Computed values

Ti₄N (No. 65)
functional: MACE-MPA-0 (machine-learned potential)
frequency of the lowest Γ-point optical mode (negative values denote imaginary frequencies): 72.39 cm⁻¹

GaRhFeZr (No. 216)
functional: hybrid DFT (HSE06)
frequency of the lowest Γ-point optical mode (negative values denote imaginary frequencies): 193.2 cm⁻¹

PH₄Br (No. 129), [100], [001] shear strain component = +1.5%
functional: r²SCAN+D3(BJ)
frequency of the lowest Γ-point optical mode (negative values denote imaginary frequencies): 62.46 cm⁻¹

SnCdLi₂Br₆ (No. 146)
functional: hybrid DFT (HSE06)
frequency of the lowest Γ-point optical mode (negative values denote imaginary frequencies): 47.12 cm⁻¹

AlHgSBr (No. 156)
functional: rVV10
frequency of the lowest Γ-point optical mode (negative values denote imaginary frequencies): 21.13 cm⁻¹

NiSi (No. 59)
functional: PET-MAD-S 1.6 (machine-learned potential)
frequency of the lowest Γ-point optical mode (negative values denote imaginary frequencies): 181.8 cm⁻¹

SrCaCd2 (Fm-3m)
functional: DFT (r2SCAN)
frequency of the lowest Γ-point optical mode (negative values denote imaginary frequencies): 57.66 cm⁻¹
λ_e-ph: 0.397
electronic mean free path ℓ at 300 K: 7.672 nm

Cu₂Si (No. 71)
functional: hybrid DFT (HSE06)
frequency of the lowest Γ-point optical mode (negative values denote imaginary frequencies): 122.8 cm⁻¹

AgPtCa₆ (No. 38), [010] axis strained uniaxially by +1.5%
functional: DFT (PBEsol)
frequency of the lowest Γ-point optical mode (negative values denote imaginary frequencies): 56.29 cm⁻¹

SnBaF₆ (No. 225), (001)-plane biaxial strain: +0.8%
functional: DFT (PBEsol)
frequency of the lowest Γ-point optical mode (negative values denote imaginary frequencies): 29.01 cm⁻¹
average high-frequency dielectric constant: 1.880
zero-frequency electronic refractive index (directional average): 1.371
n_e − n_o: 0.002

ScCa₂C₃ (No. 71)
functional: HSE12
frequency of the lowest Γ-point optical mode (negative values denote imaginary frequencies): 128.7 cm⁻¹

In₄GeSb₂Se (No. 121)
functional: PET-MAD-S 1.6+D3(BJ) (machine-learned potential)
frequency of the lowest Γ-point optical mode (negative values denote imaginary frequencies): 37.62 cm⁻¹